Simulation summary

At the r²SCAN level, Ca2PtO4 (Pbam, #55) shows a static dielectric constant of 11.0. At the r2SCAN+U and HSE06 level, Mn(BF4)F (C2/c, #15) shows a static dielectric constant of 5.0. When Ca3ZrSi2O9 (P21/c) is measured, the static permittivity is 10.6 (cuspidine, ceramic, microwave frequency). According to PBE, Ca3ZrSi2O9 (P21/c, #14) has a static dielectric constant of 13.1. At the r2SCAN+U and HSE06 level, AgZnNi2F8 (C2/m, #12) shows a static dielectric constant of 6.1.